Calculated properties

Within DFT (PBEsol), WTi (space group P2_1/m) is found to have a conventional cell volume (Z = 2) of 62.92 Å³.